## Sc16O15 (R-3m, rhombohedral)
r2SCAN results
electron count per formula unit in the interstitial region: 0.03

## Ba2ZnRhO6 (Fm-3m)
r2SCAN results
net spin moment: 0.00 Bohr magnetons per atom

## Al3Co2 (P-3m1, trigonal), +2% (11-20) biaxial strain
r2SCAN results
cell length a: 4.034 Å
unit-cell edge length c: 4.931 Å
ρ_calc: 4.833 g/cc
nearest-neighbor distance averaged over all atoms: 2.417 Å
shortest Co–neighbor distance in the first coordination shell: 2.398 Å
longest Co bond length in the first coordination shell: 2.747 Å

## SrSc2O4 (Cmcm), Lu substituting for Sc, 1 in 12
r2SCAN+rVV10 results
substitution energy E_sub: 0.17 eV

## chalcopyrite SnBeAs2
PET-OMAD-S (machine-learned potential) results
K0: 63 GPa

## β-Al0.75In0.25GaO3/β-(Al0.375Ga0.625)2O3 interface, strained to β-(Al0.375Ga0.625)2O3 (010)
a dielectric-dependent hybrid with spin–orbit coupling results
electron barrier from β-Al0.75In0.25GaO3 into β-(Al0.375Ga0.625)2O3: 0.293 eV
calculated band gap Eg of β-Al0.75In0.25GaO3: 5.64 eV
calculated band gap Eg of β-(Al0.375Ga0.625)2O3: 5.97 eV

## Zr2CrLaN4 (Cmcm, orthorhombic)
r2SCAN results
abs(CQ) for Cr: 7.64 MHz
highest zero-field quadrupole resonance frequency of the Cr nuclei: 4.32 MHz
EFG Vzz (Zr): -3.53 ×10²¹ V/m²
Zr quadrupolar asymmetry parameter ηQ: 0.56
abs(CQ) for Zr: 15.0 MHz
highest zero-field quadrupole resonance frequency of the Zr nuclei: 4.27 MHz

## Cu3Hf8YLuCa3SrTe6 (I4/mmm, tetragonal)
PBEsol results
shear modulus μ: 30 GPa
Young's modulus: 78 GPa